{"formula": "Cu₂SiS₃", "sg": "Imm2", "xc": "HSE06 with spin–orbit coupling", "undoped thermopower at 600 K with ∇T along a [μV K⁻¹]": -389, "undoped thermopower at 900 K with ∇T along a [μV K⁻¹]": -320, "Seebeck tensor component S_bb at 600 K without doping [μV K⁻¹]": -928, "Seebeck tensor component S_bb at 900 K without doping [μV K⁻¹]": -593, "intrinsic Seebeck coefficient along the c axis at 600 K [μV K⁻¹]": 586, "intrinsic Seebeck coefficient along the c axis at 900 K [μV K⁻¹]": 425}
{"formula": "LiYCu₂P₂", "sg": "P-3m1", "xc": "HSE06 with spin–orbit coupling", "undoped thermopower at room temperature with ∇T along a [μV K⁻¹]": 1, "undoped thermopower at 600 K with ∇T along a [μV K⁻¹]": 2, "undoped thermopower at 900 K with ∇T along a [μV K⁻¹]": 6, "intrinsic Seebeck coefficient along the c axis at room temperature [μV K⁻¹]": -36, "intrinsic Seebeck coefficient along the c axis at 600 K [μV K⁻¹]": -62, "intrinsic Seebeck coefficient along the c axis at 900 K [μV K⁻¹]": -73}
{"formula": "Ag₃CuS₂", "sg": "I4₁/a", "xc": "r2SCAN with spin–orbit coupling", "remark": "The undoped crystal's own electrons and holes change the coefficient by 10 μV/K or more up to 10¹⁸ per cm³ at 900 K, and the second set's often at heavier doping and lower temperature too. Those values hang on the gap, and on giving electrons and holes the same relaxation time. r2SCAN usually makes a gap too narrow. HSE06 gives these bands a gap of 1.94 eV", "undoped thermopower at 900 K with ∇T along a [μV K⁻¹]": -518, "intrinsic Seebeck coefficient along the c axis at 900 K [μV K⁻¹]": -561}
{"formula": "KTiPSe₅", "sg": "C2/m", "xc": "HSE06 with spin–orbit coupling", "Seebeck coefficient S of the undoped material in its most conductive direction at 900 K [μV K⁻¹]": -656, "Seebeck coeff. (intrinsic, 2nd most conductive direction, 900 K) [μV K⁻¹]": 991, "Seebeck coeff. (intrinsic, 3rd most conductive direction, 900 K) [μV K⁻¹]": 284}